Simulation summary

We ran DFT (r2SCAN) on PrBi2O4Br (space group P4/mmm) and found that its ratio of bulk modulus to shear modulus is 1.92, its compressional wave velocity is 3.84 km/s, its vt is 2.13 km/s, its Debye velocity is 2.37 km/s, its Debye temperature θD is 268 K and its minimal lattice thermal conductivity (k_min) is 0.65 W/(m·K).
We ran hybrid DFT (HSE06) on MnYCsSe3 (space group Cmcm) and found that its calculated bandgap energy is 3.0 eV.
We ran DFT (r2SCAN) on Zn5TaZr4 (space group P4/mmm) and found that its average Zr Bader charge is 1.13 e, its average Ta Bader charge is 0.48 e and its average Zn Bader charge is -1.00 e.
We ran DFT (r2SCAN) on SnTi4N2Se (space group P-6m2) and found that its stiffness matrix element C11 is 280 GPa, its stiffness matrix element C12 is 101 GPa, its stiffness matrix element C13 is 92.0 GPa, its stiffness matrix element C33 is 300 GPa and its stiffness matrix element C44 is 102 GPa.
When NbP2S8 (space group P-4n2) is calculated with DFT (r2SCAN), the largest thickness-shear coupling k² is 0.2 %, the maximum e31,f is 0.05 C m⁻² and the max. energy harvesting FoM is 0.05 GPa.
When NpNaTe2O8 (space group P-1) is calculated with hybrid DFT (HSE06), the calculated smallest direct gap is 2.25 eV, the calculated Eg (with SOC) is 2.04 eV and the calculated spin-orbit-corrected direct band-gap energy is 2.07 eV.
When Mo substituting for Ti in SrTiSi2O7 (space group Cmcm) (1 in 4) is calculated with hybrid DFT (HSE06), the calculated width of the largest electronic gap close to EF is 3.488 eV and the calculated occupied-unoccupied gap is 2.295 eV.
When Ga2Ca3Ge2 (space group Immm) is calculated with DFT (r2SCAN), the 4p-projected electron count per Ge site in the occupied bands is 3.7 and the Ge 4p-band center vs. EF (occupied states) is -2.31 eV.
We ran MACE-MPA-0 (machine-learned potential) on A15 Ta3Au (space group Pm-3n) (+0.5% biaxial strain in the (001) plane) and found that its minimum optical phonon frequency ω_min at the Γ point (imaginary modes negative) is 52.61 1/cm.
We ran r2SCAN+rVV10 on the (1 0 2) surface of BiMgBaF (space group P4/nmm) (MgF termination above Bi) and found that its surface energy σ is 0.6 J m-2.
When ordered CaGe0.5Si0.5 (space group Amm2) is calculated with HISS, the calculated bandgap energy is 0.0 eV.
We ran r2SCAN+U on FeLi3O4 (space group P2/c) and found that its incompressibility is 103 GPa.
We ran r2SCAN+SOC on KCu3Se2 (space group C2/m) (remark: The undoped crystal's own electrons and holes change the coefficient by 10 μV/K or more up to 10¹⁹ per cm³ at 600 K and up to 10²⁰ at 900 K, and the second set's often at heavier doping and lower temperature too. Those values, of which some even have their sign reversed, hang on the gap, and on giving electrons and holes the same relaxation time. r2SCAN usually makes a gap too narrow. HSE06 gives these bands a gap of 1.02 eV) and found that its Seebeck coefficient along the most conductive principal axis at 300 K without doping is 111 μV K⁻¹, its Seebeck coefficient along the most conductive principal axis at 600 K without doping is 111 μV K⁻¹, its Seebeck coefficient along the most conductive principal axis at 900 K without doping is -289 μV K⁻¹, its intrinsic thermopower along the second most conductive direction at 300 K is -660 μV K⁻¹, its intrinsic thermopower along the second most conductive direction at 600 K is -373 μV K⁻¹ and its intrinsic thermopower along the second most conductive direction at 900 K is 118 μV K⁻¹.
We ran r2SCAN+U on Rb2CuFeCl6 (space group Fm-3m) and found that its average Rb Bader charge is 0.88 e, its average Cu Bader charge is 0.83 e, its average Fe Bader charge is 1.58 e and its average Cl Bader charge is -0.70 e.
When Pd9AuAl2 (space group P4/mmm) is calculated with DFT (r2SCAN), the DOS at EF is 0.77 per eV per atom.
When La8GeBi3Te4 (space group R-3m) is calculated with r2SCAN+rVV10, the shortest La–Ge distance is 3.11 angstrom, the shortest La–Bi distance is 3.24 angstrom and the shortest La–Te distance is 3.27 angstrom.
When a vacant S site in CdCu2SiS4 (space group Pmn21) (4b site (0.22, 0.84, 0.87)) is calculated with hybrid DFT (HSE06), the transition level (2+/0) above Ev is 0.25 eV, the transition level (2+/0) below Ec is 2.09 eV, the acceptor level (0/-) above Ev is 2.01 eV, the acceptor level (0/-) below Ec is 0.32 eV, the double acceptor level (-/2-) above Ev is 2.15 eV and the double acceptor level (-/2-) below Ec is 0.18 eV.
We ran DFT (r2SCAN) on Ce2PuN2Se2 (space group C2/m) and found that its average volume per atom is 22 A^3/atom.
We ran DFT (r2SCAN) on the (10-11) surface of Ba2NH (space group R-3m) (half a layer of H termination above Ba) and found that its out-of-plane displacement of outer hydrogen atoms (positive away from the slab centre) is -0.54 angstrom.
When Ru2O5 (space group C2/c) is calculated with hybrid DFT (HSE06), the conduction-band effective mass is 0.58 m₀.
When Cu2MgSr2 (space group Immm) is calculated with DFT (r2SCAN), the G-modulus is 15.9 GPa, the Young's modulus is 41.1 GPa, the ν is 0.29, the volumetric mass density is 4.09 g/cc, the incompressibility K is 33.0 GPa and the universal elastic anisotropy index is 0.40.
When CsH5P2O6 (space group C2/c) is calculated with DFT (r2SCAN), the 5p-projected electron count per Cs site in the occupied bands is 6.0, the occupied Cs 5p band center relative to the valence band maximum is -5.28 eV, the 1s-projected electron count per H site in the occupied bands is 0.7, the occupied H 1s band center relative to the valence band maximum is -4.73 eV, the 3p-projected electron count per P site in the occupied bands is 1.5 and the occupied P 3p band center relative to the valence band maximum is -4.87 eV.
When chalcopyrite ZnGeAs2 (space group I-42d) (r2SCAN-optimized structure) is calculated with r2SCAN0, the calculated smallest direct gap is 1.84 eV. Measurements on ZnGeAs2 (I-42d) find a band gap of 1.15 eV.
We ran DFT (r2SCAN) on the (1 1 0) surface of ordered Hg0.5Zn0.5S (space group Pmc21) (HgZnS2 termination above HgZnS2) and found that its calculated Eg,surf is 0.98 eV.